Simulation summary

CdSb2H4F16 [P-1, triclinic]
functional: r2SCAN+rVV10
mean electron mass: 0.78 m_e